First-principles data

With r2SCAN meta-GGA, we obtain for Ba₂LaGaS₅ [Pnma] a unit cell volume of 981.4 Å³ and a number of formula units Z of 4. Calculations on ThMnAl [Imma] with r2SCAN+rVV10 yield a cell volume V (Z = 4) of 248.0 Å³. With r2SCAN+rVV10, we obtain for LiInSi [P6₃mc] a cell volume (Z = 2) of 118.4 Å³. With r2SCAN meta-GGA, we obtain for MgCu2SiSe4 [Pmn21] a unit cell volume (16 atoms) of 351.4 Å³.